First-principles data

Crystal  Symmetry  Method  Energy relative to the P4/mmm phase [meV per atom]
O6 Sr2 Ti1 Zr1  #87  MACE-MPA-0+D3(BJ) (machine-learned potential)  -37.56